DFT results

r2SCAN meta-GGA run on CaBiCuS3 (space group P21/m), (100) surface, ending in Cu over S, from the bulk band edges finished: surface electron affinity χ = 3.18 eV
r2SCAN+U run on F5FeZn (space group P-1, triclinic) finished: C45 = -13.4 GPa, C46 = 4.9 GPa, C56 = -20.5 GPa
rVV10 run on MoS4Sn (space group Pm, monoclinic) finished: lowest q = 0 optical phonon frequency ν_opt (minus sign if imaginary) = 48.64 cm⁻¹
r2SCAN meta-GGA run on Zr2Co2Au (space group P4/mbm), (100) surface, 10.4 Å film finished: specific surface energy = 2.05 J m⁻²
r2SCAN meta-GGA run on Fe4Rh (space group C2/m) finished: reflectance (λ = 450 nm) = 52 %, reflectance (λ = 550 nm) = 55 %, reflectance (λ = 633 nm) = 58 %, reflectance (λ = 650 nm) = 59 %
r2SCAN meta-GGA run on Y2RhGeSi (space group C2/m) finished: Vzz at the Si nucleus = 2.45 ×10²¹ V/m², Si quadrupolar asymmetry parameter ηQ = 0.28
r2SCAN+rVV10 run on AlAsTe(001) surface (space group Pnma, orthorhombic) finished: VBM depth below vacuum = 5.04 eV
r2SCAN meta-GGA run on Ba2BiO6Sb (space group C2/m, monoclinic) finished: energy above the convex hull = 0.0 meV atom⁻¹, cohesive energy (E_coh) = 4.83 eV/atom, density ρ = 7.41 g cm⁻³, DFT+SOC formation energy = -2.180 eV/atom
r2SCAN+rVV10 run on Cu(CO)(HSO4) (space group P21/c, monoclinic) finished: absolute value of eQV_zz/h at the hydrogen nucleus = 0.194 MHz, highest H NQR frequency = 0.154 MHz, Vzz at the C nucleus = -7.30 ×10²¹ V/m², C quadrupolar asymmetry parameter ηQ = 0.01, Vzz at the S nucleus = 3.77 ×10²¹ V/m², S quadrupolar asymmetry parameter ηQ = 0.40
r2SCAN with HSE06 band edges run on GdSi2 on a Si(001) substrate, with interfacial Bi (remark: this method failed its lab check; 4f levels left out) finished: n-type Schottky barrier height = 0.43 eV, p-type Schottky barrier height = 0.69 eV
r2SCAN+U run on BaU2O6 (space group Pbcn) finished: enthalpy of formation = -3.48 eV/atom
r2SCAN+rVV10 run on CuO8Re2 (space group P-1, triclinic) finished: monolayer electron affinity = 6.88 eV, single-layer total magnetization = 1 μB per formula unit, layer thickness between outermost atomic planes = 6.92 Å, interlayer distance in the bulk crystal = 6.93 Å, shortest interlayer contact = 2.93 Å
rigid-ion Morse (force field) run on ordered Sr0.5Ca0.5O (space group P4/mmm, tetragonal), at 4 GPa finished: lowest q = 0 optical phonon frequency ν_opt (minus sign if imaginary) = 122.8 cm⁻¹
DFT (PBEsol) run on AsGaIn5Sb5 (space group P3m1, trigonal) finished: lowest q = 0 optical phonon frequency ν_opt (minus sign if imaginary) = 22.90 cm⁻¹
r2SCAN+rVV10 run on BiPd2Sr (space group Pmmn, orthorhombic) finished: volume = 23.9 Å³ per atom
r2SCAN meta-GGA run on FeTe6Ti3 (space group R-3, rhombohedral) finished: ρλ product along the least favorable axis = 111 ×10⁻¹⁶ Ω m², current spin polarization = -64 %